Computed values

Within HSE06 with spin–orbit coupling, Cu4SnP10 in R3m, #160 is found to have an intrinsic Seebeck coefficient along the a axis at 600 K of -560 μV K⁻¹, an intrinsic Seebeck coefficient along the a axis at 900 K of -445 μV K⁻¹, an intrinsic c-axis thermopower at 600 K of -368 μV K⁻¹ and an intrinsic c-axis thermopower at 900 K of -179 μV K⁻¹.
Within HSE06 with spin–orbit coupling, Pb6Se5 in C2/m, #12 is found to have an intrinsic S at room temperature along the principal axis with the smallest σ of -69 μV K⁻¹, an intrinsic S at T = 600 K along the principal axis with the smallest σ of -97 μV K⁻¹ and an intrinsic S at T = 900 K along the principal axis with the smallest σ of -101 μV K⁻¹.